At the DFT (PBEsol) level, Ba<sub>3</sub>Mg<sub>6</sub>CuAg<sub>2</sub>In<sub>3</sub> (space group Fmm2, No. 42) shows a volume of the conventional unit cell (Z = 4) of 1613 Å³ and a volume per atom of 26.88 Å³.